First-principles data

compound & symmetry & theory & long-wavelength limit of the optical refractive index n$_∞$ & optical permittivity ε$_{opt}$ & index of refraction n for 589 nm light & double refraction at long wavelengths & optical anisotropy Δn (589 nm) & Abbe value \\
\hline
C22H18CuEr2N2O18 & P-1, No. 2 & r2SCAN+rVV10 shifted to the HSE06 gap & 1.68 & 2.82 & 1.70 & 0.220 & 0.238 & 39 \\